Simulation summary

With r2SCAN with HSE06 band edges, we obtain for Mg_Ga in Ag₂Ga₂S₃Se [C2] an ε(0/-) − Ev of 0.08 eV and an Ec − ε(0/-) of 1.95 eV.